Calculated properties

Within r²SCAN, tetragonal Rb₃Hg₂Cl₂F₅ (space group I4/mmm) is found to have an average partial charge on rubidium by Bader partitioning of 0.89 e, an average partial charge on mercury by Bader partitioning of 1.21 e, an average partial charge on chlorine by Bader partitioning of -0.66 e and an average partial charge on fluorine by Bader partitioning of -0.76 e.
Within r²SCAN, cubic La₄Rh₆O₁₉ (space group I23) is found to have an average partial charge on lanthanum by Bader partitioning of 2.25 e, an average partial charge on rhodium by Bader partitioning of 1.68 e and an average partial charge on oxygen by Bader partitioning of -1.00 e.
orthorhombic CaLaAg₃ (space group Cmcm) was studied in r²SCAN, where its average partial charge on calcium by Bader partitioning equals 1.33 e, its average partial charge on lanthanum by Bader partitioning equals 1.51 e and its average partial charge on silver by Bader partitioning equals -0.94 e.
Within r²SCAN, YSc5Ga3 (space group P63/mcm) is found to have an average partial charge on yttrium by Bader partitioning of 1.18 e, an average partial charge on scandium by Bader partitioning of 1.24 e and an average partial charge on gallium by Bader partitioning of -2.45 e.
hexagonal Y₈FeIn₃ (space group P6₃mc) was studied in r²SCAN, where its average partial charge on yttrium by Bader partitioning equals 1.27 e, its average partial charge on iron by Bader partitioning equals -2.90 e and its average partial charge on indium by Bader partitioning equals -2.42 e.
Within r2SCAN+U, triclinic NiRhBO₅ (space group P-1) is found to have an average partial charge on nickel by Bader partitioning of 1.40 e, an average partial charge on rhodium by Bader partitioning of 1.79 e, an average partial charge on boron by Bader partitioning of 2.42 e and an average partial charge on oxygen by Bader partitioning of -1.12 e.
2H-vanadium diselenide was studied in r2SCAN+rVV10, where its average partial charge on vanadium by Bader partitioning equals 1.36 e and its average partial charge on selenium by Bader partitioning equals -0.68 e.
Within r²SCAN, tetragonal CuCmOTe (space group P4/nmm) is found to have an average partial charge on copper by Bader partitioning of 0.23 e, an average Bader charge of Cm of 1.97 e, an average partial charge on oxygen by Bader partitioning of -1.34 e and an average partial charge on tellurium by Bader partitioning of -0.87 e.
Within r²SCAN, rhombohedral Cu₃Cr₉Se₁₆ (space group R3m) is found to have an average partial charge on copper by Bader partitioning of 0.50 e, an average partial charge on chromium by Bader partitioning of 1.23 e and an average partial charge on selenium by Bader partitioning of -0.79 e.
Within r2SCAN+U, Mn2Fe(PO4)3 (space group C2/c) is found to have an average partial charge on manganese by Bader partitioning of 1.97 e, an average partial charge on iron by Bader partitioning of 2.03 e, an average partial charge on phosphorus by Bader partitioning of 3.90 e and an average partial charge on oxygen by Bader partitioning of -1.47 e.
Within r²SCAN, tetragonal Ca₂MgZn₄Ge₃ (space group P-4m2) is found to have an average partial charge on calcium by Bader partitioning of 1.40 e, an average partial charge on magnesium by Bader partitioning of 1.48 e, an average partial charge on zinc by Bader partitioning of -0.29 e and an average partial charge on germanium by Bader partitioning of -1.04 e.
Within r²SCAN, tetragonal Mo₄Cr (space group I4/m) is found to have an average partial charge on molybdenum by Bader partitioning of -0.07 e and an average partial charge on chromium by Bader partitioning of 0.28 e.
rhombohedral KAuBr₂ (space group R-3m) was studied in r2SCAN+rVV10, where its average partial charge on potassium by Bader partitioning equals 0.85 e, its average partial charge on gold by Bader partitioning equals 0.18 e and its average partial charge on bromine by Bader partitioning equals -0.52 e.
Within r²SCAN, tetragonal Sr₂Au₄In₃Bi (space group P-4m2) is found to have an average partial charge on strontium by Bader partitioning of 1.47 e, an average partial charge on gold by Bader partitioning of -1.03 e, an average partial charge on indium by Bader partitioning of 0.37 e and an average partial charge on bismuth by Bader partitioning of 0.04 e.
Within r2SCAN+rVV10, triclinic C₁₄H₄₀N₁₂O₁₂Pt₂ (space group P-1) is found to have an average partial charge on platinum by Bader partitioning of 0.69 e, an average partial charge on carbon by Bader partitioning of 0.22 e, an average partial charge on oxygen by Bader partitioning of -0.59 e, an average partial charge on nitrogen by Bader partitioning of -0.42 e and an average partial charge on hydrogen by Bader partitioning of 0.19 e.
Within r2SCAN+rVV10, orthorhombic KLiI₂ (space group Cmcm) is found to have an average partial charge on potassium by Bader partitioning of 0.84 e, an average partial charge on lithium by Bader partitioning of 0.89 e and an average partial charge on iodine by Bader partitioning of -0.87 e.
Within r²SCAN, orthorhombic Ca₂IrCuAl₄ (space group Amm2) is found to have an average partial charge on calcium by Bader partitioning of 1.36 e, an average partial charge on iridium by Bader partitioning of -4.24 e, an average partial charge on copper by Bader partitioning of -2.51 e and an average partial charge on aluminum by Bader partitioning of 1.01 e.
tetragonal MgMn₂RuC (space group P4/mmm) was studied in r²SCAN, where its average partial charge on magnesium by Bader partitioning equals 1.56 e, its average partial charge on manganese by Bader partitioning equals 0.37 e, its average partial charge on ruthenium by Bader partitioning equals -0.80 e and its average partial charge on carbon by Bader partitioning equals -1.50 e.
Within r2SCAN+rVV10, triclinic SnH₆C₂OSF₂ (space group P-1) is found to have an average partial charge on tin by Bader partitioning of 1.55 e, an average partial charge on hydrogen by Bader partitioning of 0.09 e, an average partial charge on carbon by Bader partitioning of -0.22 e, an average partial charge on oxygen by Bader partitioning of -1.35 e, an average partial charge on sulfur by Bader partitioning of 1.25 e and an average partial charge on fluorine by Bader partitioning of -0.79 e.
Nb2AuSn (space group I4/mmm) was studied in r²SCAN, where its average partial charge on niobium by Bader partitioning equals 0.74 e, its average partial charge on gold by Bader partitioning equals -1.37 e and its average partial charge on tin by Bader partitioning equals -0.12 e.
Within r²SCAN, Sr2MgPd4Al3 (space group P-4m2) is found to have an average partial charge on strontium by Bader partitioning of 1.39 e, an average partial charge on magnesium by Bader partitioning of 1.47 e, an average partial charge on palladium by Bader partitioning of -2.04 e and an average partial charge on aluminum by Bader partitioning of 1.30 e.
DyCuSn (space group P63/mmc) was studied in r²SCAN, where its average partial charge on dysprosium by Bader partitioning equals 1.56 e, its average partial charge on copper by Bader partitioning equals -0.53 e and its average partial charge on tin by Bader partitioning equals -1.02 e.
Ba8CuN2 (space group C2/m) was studied in r2SCAN+rVV10, where its average partial charge on barium by Bader partitioning equals 0.64 e, its average partial charge on copper by Bader partitioning equals -1.34 e and its average partial charge on nitrogen by Bader partitioning equals -1.87 e.
triclinic C₁₇H₁₅ClO (space group P-1) was studied in r2SCAN+rVV10, where its average partial charge on carbon by Bader partitioning equals 0.04 e, its average partial charge on hydrogen by Bader partitioning equals 0.06 e, its average partial charge on oxygen by Bader partitioning equals -1.19 e and its average partial charge on chlorine by Bader partitioning equals -0.27 e.